compound, space group, functional, result
Au6Pd2Mg, P4_2/mnm, r²SCAN, average Bader volume of Mg 5.4 Å3; average Bader volume of Pd 16.8 Å3; average Bader volume of Au 18.6 Å3
Th4Sb3N4, Amm2, r²SCAN, average Bader volume of Th 21.1 Å3; average Bader volume of Sb 36.7 Å3; average Bader volume of N 15.0 Å3
C11H14BrNO2, P-1, r2SCAN+rVV10, average Bader volume of C 9.3 Å3; average Bader volume of H 5.8 Å3; average Bader volume of O 16.1 Å3; average Bader volume of N 12.2 Å3; average Bader volume of Br 36.5 Å3
Ca2Ni3RuGe4, P-4m2, r²SCAN, average Bader volume of Ca 12.9 Å3; average Bader volume of Ni 15.3 Å3; average Bader volume of Ru 19.6 Å3; average Bader volume of Ge 18.2 Å3
Cs2CaTa6Cl18, R-3, r²SCAN, average Bader volume of Cs 36.4 Å3; average Bader volume of Ca 13.8 Å3; average Bader volume of Ta 13.8 Å3; average Bader volume of Cl 28.2 Å3
Rb4LaAc3S8, R-3m, r2SCAN+rVV10, average Bader volume of Rb 29.0 Å3; average Bader volume of La 22.0 Å3; average Bader volume of Ac 25.2 Å3; average Bader volume of S 37.2 Å3
alpha-P4S4, -, r2SCAN+rVV10, average Bader volume of P 20.1 Å3; average Bader volume of S 26.2 Å3
PtMgCa2O6, C2/m, r²SCAN, average Bader volume of Ca 11.8 Å3; average Bader volume of Mg 4.4 Å3; average Bader volume of Pt 10.9 Å3; average Bader volume of O 12.8 Å3
Zn3PtCa2Ge4, P-4m2, r²SCAN, average Bader volume of Ca 14.2 Å3; average Bader volume of Pt 24.4 Å3; average Bader volume of Zn 16.3 Å3; average Bader volume of Ge 21.9 Å3
CuBaP, P2_13, r²SCAN, average Bader volume of Ba 26.5 Å3; average Bader volume of Cu 17.0 Å3; average Bader volume of P 25.7 Å3
Bi2AlRb3, Ibam, r2SCAN+rVV10, average Bader volume of Rb 34.5 Å3; average Bader volume of Al 15.0 Å3; average Bader volume of Bi 65.6 Å3
ZnNiU, P-62m, r²SCAN, average Bader volume of U 20.8 Å3; average Bader volume of Ni 15.4 Å3; average Bader volume of Zn 14.4 Å3